Q: What does r²SCAN+U give for tetragonal PuPoO$_4$ in #141?
A: The E_above_hull is 39 meV per atom and the ρ$_{calc}$ is 10.74 g/cm^3.

Task: estimate the r²SCAN+rVV10 result for tetragonal Rb$_4$RhSbCl$_{12}$ in #123.
Answer: E_above_hull 0.0 meV per atom, energy of cohesion 3.17 eV per atom, ρ$_{calc}$ 3.40 g/cm^3 and formation energy E$_f$ calculated with spin–orbit coupling (SOC) -1.629 eV per atom

Task: estimate the r²SCAN+rVV10 result for C7H4N4S in P21/c.
Answer: E_above_hull 322 meV per atom, energy of cohesion 5.17 eV per atom and ρ$_{calc}$ 1.62 g/cm^3

Task: estimate the DFT-r2SCAN result for monoclinic Ba$_3$AgTa$_2$O$_9$ in #12.
Answer: E_above_hull 22 meV per atom, energy of cohesion 6.23 eV per atom, ρ$_{calc}$ 7.84 g/cm^3 and formation energy E$_f$ calculated with spin–orbit coupling (SOC) -2.862 eV per atom

Q: What does DFT-r2SCAN give for monoclinic BaCaGdSbO$_6$ in #15?
A: The E_above_hull is 52 meV per atom, the energy of cohesion is 5.63 eV per atom, the ρ$_{calc}$ is 6.34 g/cm^3 and the formation energy E$_f$ calculated with spin–orbit coupling (SOC) is -2.849 eV per atom.

Task: estimate the r²SCAN+rVV10 result for HgIn2PaI6 in R3.
Answer: E_above_hull 91 meV per atom, energy of cohesion 2.86 eV per atom, ρ$_{calc}$ 5.10 g/cm^3 and formation energy E$_f$ calculated with spin–orbit coupling (SOC) -0.680 eV per atom

Task: estimate the DFT-r2SCAN result for rhombohedral CsPb(HF$_2$)$_3$ in #148.
Answer: E_above_hull 56 meV per atom, energy of cohesion 3.59 eV per atom, ρ$_{calc}$ 4.45 g/cm^3 and formation energy E$_f$ calculated with spin–orbit coupling (SOC) -2.124 eV per atom

Q: What does DFT-r2SCAN give for orthorhombic CaCuNpSe$_3$ in #63?
A: The E_above_hull is 25 meV per atom, the energy of cohesion is 4.59 eV per atom, the ρ$_{calc}$ is 6.56 g/cm^3 and the formation energy E$_f$ calculated with spin–orbit coupling (SOC) is -1.573 eV per atom.

Q: What does r²SCAN+rVV10 give for C4H14Cl4HgN2 in P21/c?
A: The E_above_hull is 45 meV per atom, the energy of cohesion is 3.64 eV per atom, the ρ$_{calc}$ is 2.68 g/cm^3 and the formation energy E$_f$ calculated with spin–orbit coupling (SOC) is -0.472 eV per atom.

Q: What does DFT-r2SCAN give for trigonal MgGaIO$_6$ in #163?
A: The E_above_hull is 0.0 meV per atom, the energy of cohesion is 3.97 eV per atom, the ρ$_{calc}$ is 5.35 g/cm^3 and the formation energy E$_f$ calculated with spin–orbit coupling (SOC) is -1.417 eV per atom.

Task: estimate the r²SCAN+U result for Sr4NiO6 in R-3c.
Answer: E_above_hull 18 meV per atom and ρ$_{calc}$ 5.36 g/cm^3

Q: What does r²SCAN+U give for rhodochrosite (MnCO3) in R-3c?
A: The E_above_hull is 0.0 meV per atom and the ρ$_{calc}$ is 3.69 g/cm^3.
In the lab, it shows a density of 3.6 g/cm³ (rhodochrosite, mean specific gravity of gem material).